Simulation summary

## CaGe(BO3)2 (space group R-3), holes
HSE06 + spin-orbit coupling results
Seebeck coefficient at 300 K (doping 1e+18 per cm³): 794 μV/K
Seebeck coefficient at 300 K (doping 1e+19 per cm³): 596 μV/K
Seebeck coefficient at 300 K (doping 1e+20 per cm³): 398 μV/K
Seebeck coefficient at 300 K (doping 1e+21 per cm³): 205 μV/K

## Tl2Cu2Zr3S8 (space group C2/m)
r²SCAN shifted to the HSE06 gap results
calculated onset above band gap: 0.17 eV
onset of direct absorption at 10 per μm: 2.70 eV
direct absorption at 589 nm: 4.2 per μm
efficiency of an ideal solar cell 0.5 μm thick by direct absorption: 23.1 %